First-principles data

NaUVO5 (C2/c) | r2SCAN+U | minimum vanadium–oxygen bond distance d<sub>min</sub>: 1.77 Å | minimum uranium–oxygen bond distance d<sub>min</sub>: 2.11 Å | minimum sodium–oxygen bond distance d<sub>min</sub>: 2.35 Å
Ca2Pd5Cu5 (Pmmm) | r2SCAN | NN Cu–Cu separation: 2.51 Å | minimum palladium–copper bond distance d<sub>min</sub>: 2.59 Å | minimum calcium–palladium bond distance d<sub>min</sub>: 2.88 Å
CaC2-type LuC2 (I4/mmm) | r2SCAN | electric field gradient V<sub>zz</sub> at Lu: -32.4 ×10²¹ V/m² | asymmetry parameter of the electric field gradient at Lu: 0.00 | abs(C<sub>Q</sub>) for Lu: 2738 MHz | highest-frequency Lu NQR line: 587 MHz | electric field gradient V<sub>zz</sub> at C: -5.69 ×10²¹ V/m² | asymmetry parameter of the electric field gradient at C: 0.00
ordered SnS<sub>0.5</sub>Se<sub>0.5</sub> (I4<sub>1</sub>/amd, #141), under 2 GPa | WC | average volume per atom: 25 Å3/atom
SrLaFeO<sub>4</sub> (I4mm, #107) | r2SCAN+U | band-gap shift per unit pressure: -9.8 meV/GPa | calculated volume deformation potential of the band gap a<sub>V</sub>: 1.47 eV | calculated hydrostatic deformation potential of the lowest direct gap (dE/d ln V): 1.40 eV | normalized volume derivative of the magnetic moment, (V/M)(dM/dV): 0.12 | bulk modulus (K): 151 GPa
TaAlGe (Cmcm, #63) | HSE06 | mean density of states in a window of roughly ±0.2 eV centred on E<sub>F</sub>: 0.192 states/eV per atom
Fr<sub>2</sub>NaMoI<sub>6</sub> (Fm-3m, #225) | r2SCAN+U+rVV10 | CBM effective mass: 0.65 mₑ
GaCr<sub>5</sub>Se<sub>8</sub> (F-43m, #216), absolute temperature 300 K | r2SCAN | 50% quantile of the κ<sub>L</sub>-weighted phonon frequency distribution: 45 cm-1 | 90% quantile of the κ<sub>L</sub>-weighted phonon frequency distribution: 103 cm-1
Ag<sub>2</sub>Mn<sub>2</sub>AlS<sub>6</sub> (C2/m, #12) | r2SCAN | occupation n_4d per Ag atom: 9.8 | occupied Ag 4d band center relative to the Fermi level: -3.68 eV | occupation n_3d per Mn atom: 5.2 | occupied Mn 3d band center relative to the Fermi level: -3.59 eV | occupation n_3p per Al atom: 1.7 | occupation n_3p per S atom: 4.8
glassy In<sub>0.35</sub>Mg<sub>0.29</sub>Sn<sub>0.23</sub>Hf<sub>0.13</sub>O<sub>1.535</sub> | r2SCAN+rVV10 (remark: a learned potential made the glass; this method failed its lab check; its conductivities tend to be low) | κ<sub>AF</sub> at 300 K: 0.829 W/m·K | thermal diffusivity D at T = 300 K: 0.325 mm²/s
ordered Sn<sub>0.25</sub>Ge<sub>0.75</sub>Se<sub>2</sub> (C2, #5), Te on the Se site (site 4 of 4), 1/24 substitution | PBEsol | energy of substitution: 0.4 eV
(021)-oriented Ti<sub>3</sub>CrSn<sub>8</sub> surface (C2, #5) | r2SCAN | E<sub>surf</sub>: 0.8 J m-2
K<sub>2</sub>Sr<sub>2</sub>UO<sub>6</sub> (C2/m, #12) | r2SCAN shifted to the HSE06 gap | zero-frequency electronic refractive index: 1.75 | high-frequency dielectric constant ε<sub>∞</sub>: 3.06 | refractive index at a wavelength of 589 nm: 1.78 | static electronic birefringence: 0.086 | Δn(589 nm): 0.094 | Abbe value: 35
Ru (10-11) (P6<sub>3</sub>/mmc)/SiO<sub>2</sub> (10-10) (P3<sub>2</sub>21) interface | r2SCAN+rVV10 | shortest nearest-neighbour distance across the interface: 2.09 Å
SrCoO2Br (Cmcm), Cl substituting for Br, 1 in 6 | r2SCAN | net spin magnetic moment per cell: 12 μ_B
BaGa2Ge2 (Cmcm) | HSE06 | calculated band gap E<sub>g</sub>: 0.0 eV
omeiite (OsAs2) (Pnnm), electrons | r2SCAN + SOC (remark: The undoped crystal's own electrons and holes change the coefficient by 10 μV/K or more up to 10¹⁸ per cm³ at 600 K and up to 10¹⁹ at 900 K, and the second set's often at heavier doping and lower temperature too. Those values hang on the gap, and on giving electrons and holes the same relaxation time. r2SCAN usually makes a gap too narrow. HSE06 gives these bands a gap of 1.20 eV) | maximum power factor per unit relaxation time (PF/τ) at 300 K: 26 ×10¹⁰ W/(m K² s) | maximum power factor per unit relaxation time (PF/τ) at 600 K: 74 ×10¹⁰ W/(m K² s) | maximum power factor per unit relaxation time (PF/τ) at 900 K: 120 ×10¹⁰ W/(m K² s)
Zn2TaMoO6 (P21/m) | r2SCAN+U shifted to the HSE06 gap | zero-frequency electronic refractive index: 2.31 | high-frequency dielectric constant ε<sub>∞</sub>: 5.35 | refractive index at a wavelength of 589 nm: 2.44 | static electronic birefringence: 0.127 | Δn(589 nm): 0.184 | threshold energy for direct absorption of 1 per micrometer: 2.85 eV
NiAs-type cobalt arsenide | r2SCAN | average atomic basin volume of cobalt from Bader analysis: 10.6 Å3 | average atomic basin volume of arsenic from Bader analysis: 16.5 Å3
ThAg<sub>5</sub> (F-43m, #216) | r2SCAN | Th 6d partial density of states at the Fermi level per eV per Th atom: 1.12 | Th 5f partial density of states at the Fermi level per eV per Th atom: 0.54 | Ag 4d partial density of states at the Fermi level per eV per Ag atom: 0.068
TmAgTe2 (P-3m1), (10-11) surface | r2SCAN+rVV10 (remark: may be polar) | E<sub>surf</sub>: 0.6 J m-2
Zn (0001) (P6<sub>3</sub>/mmc)/V<sub>2</sub>O<sub>5</sub> (001) (P2<sub>1</sub>/m) interface | r2SCAN+rVV10 (remark: this method failed a lab check: work of separation) | work of separation: 0.96 J m-2
MgRh<sub>6</sub>Al<sub>5</sub> (Immm, #71) | r2SCAN | density of states at the Fermi energy: 0.13 per eV per atom
Fm-3m Al(111) on R-3m Bi2Te2S(0001), fit 2 | r2SCAN+rVV10 | shortest nearest-neighbour distance across the interface: 3.00 Å | potential step due to the interface dipole: -0.168 eV